When Mg2SnSiN4 (space group I-42m, no. 121) is calculated with r2SCAN meta-GGA, the high-frequency relative permittivity is 4.94, the ionic contribution to the dielectric constant is 4.00, the index of refraction (n) is 2.22, the linear birefringence is 0.175, the electronic zero-frequency reflectivity R(0) is 0.144 and the electronic polarizability is 13.1 Å³ per formula unit.

When Zn2Mo3O8 (space group P63mc) is calculated with HSE06 hybrid DFT, the high-frequency relative permittivity is 5.68, the index of refraction (n) is 2.38, the linear birefringence is 0.513, the electronic zero-frequency reflectivity R(0) is 0.167 and the electronic polarizability is 20.8 Å³ per formula unit.

We ran r2SCAN meta-GGA on BaCuTeF (space group P4/nmm, no. 129) (remark: has imaginary modes) and found that its high-frequency relative permittivity is 6.14, its index of refraction (n) is 2.48, its linear birefringence is 0.474, its electronic zero-frequency reflectivity R(0) is 0.181, its electronic polarizability is 13.9 Å³ per formula unit and its maximum polar-mode LO frequency ω_LO is 328 cm^-1.

When Sr2ZrGeO6 (space group Fm-3m, no. 225) is calculated with PBE0, the high-frequency relative permittivity is 3.89, the lowest Γ-point optical vibrational wavenumber is -86 cm^-1 and the highest zone-centre phonon wavenumber with the longitudinal-optical (LO) correction is 852 cm^-1.